Y5Ru4Ni (P4/mmm), (101) surface, 9.9 Å film by PBEsol -> surface energy 2.07 J/m²